Calculated properties

cubic Sc3Mg5 (space group Im-3m)
functional: linear response in PBEsol
total EPC strength: 0.30

Hf6RuPb2 (space group P-62m)
functional: linear response in PBEsol
total EPC strength: 0.69

cubic BaPdP (space group P213)
functional: linear response in PBEsol
total EPC strength: 0.26

trigonal LaTh2 (space group P-3m1)
functional: linear response in PBEsol
total EPC strength: 1.07

tetragonal Ba2Nb5O9 (space group P4/mmm)
functional: linear response in r²SCAN
total EPC strength: 0.21

monoclinic Li5InB4 (space group P2/m)
functional: linear response in r²SCAN
total EPC strength: 0.53

tetragonal NaCdPb (space group P4/nmm)
functional: linear response in PBEsol
total EPC strength: 0.42

rock-salt LuBi
functional: linear response in PBEsol
total EPC strength: 0.13

Heusler Cu2ZrIn
functional: linear response in PBEsol
total EPC strength: 0.30

cubic Li7In (space group Fm-3m)
functional: linear response in r²SCAN
total EPC strength: 0.54

cubic ZrCu4In (space group F-43m)
functional: linear response in PBEsol
total EPC strength: 0.38

half-Heusler LiAuSb
functional: linear response in PBEsol
total EPC strength: 0.42